Computed values

Calculations on K3Mg2US6 in C2/m with DFT (r2SCAN) yield an energy above hull of 4 meV/atom, a cohesive energy of 4.09 eV/atom, a density of 3.46 g/cm³ and a formation energy with spin-orbit coupling of -1.664 eV/atom.